Al4PtRh3 (space group Pmmm, No. 47) was studied in HSE12, where its volume of the conventional unit cell equals 106.8 Å³ and its number of formula units Z equals 1. Within MS-PBEl, AlCu3 (space group P63/mmc, No. 194) is found to have a unit cell volume (8 atoms) of 96.32 Å³. Au3TlO2 (space group P-3m1, No. 164) was studied in MACE-MPA-0 (machine-learned potential) (remark: doubtful: it relaxed to a cell whose proportions differ from the given one's by over 8%), where its unit-cell volume (6 atoms) equals 142.6 Å³. Within PET-OMat-S (machine-learned potential), Cu4Ag3Pt (space group R3m, No. 160) is found to have a unit cell volume (hexagonal axes, Z = 3) of 351.5 Å³. Within hybrid DFT (HSE06), CuBeGaSe3 (space group Cm) is found to have a unit-cell volume of 244.1 Å³, a number of atoms in the cell of 12 and a volume per atom of 20.34 Å³. Within PET-OMat-S (machine-learned potential), TlGaIn2Sb4 (space group Pm, No. 6) is found to have a volume of the unit cell (Z = 1) of 283.5 Å³. Within GFN1-xTB (tight binding), zirconium(IV) selenide (space group Pca21, No. 29) is found to have a volume of the unit cell (Z = 4) of 275.0 Å³. AlInN2 (space group I-42d, No. 122) was studied in DFT (LDA), where its cell volume equals 197.9 Å³ and its number of formula units Z equals 4.